Simulation summary

1. monoclinic RhScO3 (space group P2_1/c, monoclinic): r²SCAN elastic constant (C11) 360 GPa, elastic constant (C12) 132 GPa, elastic constant (C13) 184 GPa, elastic constant (C22) 351 GPa, elastic constant (C23) 129 GPa, elastic constant (C33) 367 GPa
2. Zr5Co4 (space group C2/m): r²SCAN elastic constant (C46) 10.6 GPa
3. orthorhombic Ni6MoSc (space group Pmm2, orthorhombic): r²SCAN elastic constant (C44) 77.5 GPa, elastic constant (C55) 72.4 GPa, elastic constant (C66) 59.7 GPa
4. hexagonal Zr4Y3 (space group P6_3/m, hexagonal): r²SCAN elastic constant (C11) 103 GPa, elastic constant (C12) 43.9 GPa, elastic constant (C13) 41.5 GPa, elastic constant (C33) 121 GPa, elastic constant (C44) 32.5 GPa
5. Sc6InS3 (space group P21/m): r²SCAN elastic constant (C44) 47.8 GPa, elastic constant (C55) 42.7 GPa, elastic constant (C66) 30.4 GPa, elastic constant (C15) -7.0 GPa, elastic constant (C25) 9.1 GPa, elastic constant (C35) -15.0 GPa
6. orthorhombic Sc2YP3 (space group Immm, orthorhombic): r²SCAN elastic constant (C44) 52.5 GPa, elastic constant (C55) 90.0 GPa, elastic constant (C66) 54.1 GPa
7. tetragonal CrMo4W5 (space group P4/mmm, tetragonal): r²SCAN elastic constant (C11) 525 GPa, elastic constant (C12) 182 GPa, elastic constant (C13) 182 GPa, elastic constant (C33) 529 GPa, elastic constant (C44) 121 GPa, elastic constant (C66) 125 GPa
8. tetragonal Bi3SnZnLa2 (space group P-4m2, tetragonal): r2SCAN+rVV10 elastic constant (C11) 102 GPa, elastic constant (C12) 43.2 GPa, elastic constant (C13) 40.4 GPa, elastic constant (C33) 66.8 GPa, elastic constant (C44) 29.5 GPa, elastic constant (C66) 50.1 GPa
9. orthorhombic SeOF2 (space group Pca2_1, orthorhombic): r2SCAN+rVV10 elastic constant (C44) 9.4 GPa, elastic constant (C55) 13.7 GPa, elastic constant (C66) 3.0 GPa
10. triclinic Mo2MnO8 (space group P-1, triclinic): r2SCAN+U+rVV10 elastic constant (C11) 126 GPa, elastic constant (C12) 46.0 GPa, elastic constant (C13) 15.3 GPa, elastic constant (C22) 219 GPa, elastic constant (C23) 16.6 GPa, elastic constant (C33) 37.7 GPa
11. orthorhombic Al5Ni2La (space group Immm, orthorhombic): r²SCAN elastic constant (C11) 195 GPa, elastic constant (C12) 72.3 GPa, elastic constant (C13) 40.9 GPa, elastic constant (C22) 189 GPa, elastic constant (C23) 73.6 GPa, elastic constant (C33) 165 GPa
12. orthorhombic ZnMg2Se2S (space group Cmc2_1, orthorhombic): r²SCAN elastic constant (C11) 88.9 GPa, elastic constant (C12) 47.3 GPa, elastic constant (C13) 39.3 GPa, elastic constant (C22) 87.1 GPa, elastic constant (C23) 38.7 GPa, elastic constant (C33) 91.3 GPa
13. tetragonal InPdAu2 (space group P4/mmm, tetragonal): r²SCAN elastic constant (C11) 160 GPa, elastic constant (C12) 139 GPa, elastic constant (C13) 131 GPa, elastic constant (C33) 162 GPa, elastic constant (C44) 27.7 GPa, elastic constant (C66) 38.9 GPa
14. cubic ZnCuMgY (space group F-43m, cubic): r²SCAN elastic constant (C11) 108 GPa, elastic constant (C12) 52.6 GPa, elastic constant (C44) 42.8 GPa
15. orthorhombic Al2Au6Cu (space group Fmmm, orthorhombic): r²SCAN elastic constant (C11) 187 GPa, elastic constant (C12) 141 GPa, elastic constant (C13) 112 GPa, elastic constant (C22) 149 GPa, elastic constant (C23) 139 GPa, elastic constant (C33) 183 GPa
16. Ba2PdGe (space group R3m): r2SCAN+rVV10 elastic constant (C11) 48.0 GPa, elastic constant (C12) 23.7 GPa, elastic constant (C13) 3.8 GPa, elastic constant (C33) 22.6 GPa, elastic constant (C44) 1.5 GPa, elastic constant (C14) 0.8 GPa